Computed values

At the r2SCAN level, Sc4Ir2PdGa (space group R-3m, No. 166) shows an ε2^inter(0.5 eV) of 58, an ε2^inter(0.75 eV) of 49, an ε2^inter(1 eV) of 31, an ε2^inter(1.25 eV) of 17, an ε2^inter(1.5 eV) of 10 and an ε2^inter(2 eV) of 7.4.